Calculated properties

Q: What does r2SCAN meta-GGA give for rhombohedral Fe6Ir7Ga (#148)?
A: The cell volume V (hexagonal axes) is 564.9 Å³ and the number of formula units Z is 3.

Q: What does SevenNet-0 (machine-learned potential) give for tetragonal MgCdO2 (#123)?
A: The cell volume V is 48.06 Å³ and the number of formula units Z is 1.

Task: estimate the r2SCAN meta-GGA result for tetragonal Sc5TiCu4 (#123).
Answer: cell volume V 178.3 Å³, number of atoms in the cell 10 and volume per atom 17.83 Å³

Task: estimate the r2SCAN meta-GGA result for monoclinic CuGe2O5 (#10).
Answer: cell volume V (16 atoms) 153.9 Å³

Task: estimate the HSE06 hybrid DFT result for rhombohedral Tl2Ga2AlSb5 (#160).
Answer: cell volume V (hexagonal axes, 30 atoms) 963.2 Å³ and volume per atom 32.11 Å³

Task: estimate the r2SCAN meta-GGA result for monoclinic Ta3NbO4(AsO4)4 (#4).
Answer: cell volume V 841.7 Å³ and number of atoms in the cell 56

Task: estimate the DFT (PBEsol) result for tetragonal Ta2Nb2C3 (#139).
Answer: cell volume V (Z = 2) 172.7 Å³ and volume per atom 12.33 Å³

Q: What does r2SCAN meta-GGA give for monoclinic Ca3SbO6 (#12)?
A: The cell volume V (20 atoms) is 273.0 Å³.

Q: What does vdW-DF2 give for wurtzite CdSe?
A: The cell volume V is 129.0 Å³ and the number of formula units Z is 2.

Task: estimate the DFT (PBEsol) result for trigonal Y3Sc2AlN6 (#156).
Answer: cell volume V (Z = 1) 146.9 Å³

Task: estimate the r2SCAN meta-GGA result for Ba3Ta2O7 (I4/mmm).
Answer: cell volume V (Z = 2) 361.0 Å³

Q: What does PET-OMat-S (machine-learned potential) give for Co2PtAl (I4/mmm)?
A: The cell volume V is 102.1 Å³ and the number of atoms in the cell is 8.